Computed values

Within r2SCAN, HfTi₂CrC₂N₂ [Cm] (Cm order with 58% unlike pairs) is found to have an average DOS within approximately ±0.4 eV of the Fermi level of 0.187 states/eV per atom, a spin polarization near the Fermi level of -34.48 %, a highest spin moment of any atom of 2.576 Bohr magnetons and a relative energy vs. the Cm ordering with 29% heteroatomic pairs of -13.79 meV atom⁻¹.
Within HSE06+SOC, hole carriers in Bi₂GeSe₄ [R3m] is found to have a thermopower at room temperature for a doping level of 1e+18 cm⁻³ of 68 uV/K, a thermopower at room temperature for a doping level of 1e+19 cm⁻³ of 129 uV/K, a thermopower at room temperature for a doping level of 1e+20 cm⁻³ of 91 uV/K and a thermopower at room temperature for a doping level of 1e+21 cm⁻³ of 25 uV/K.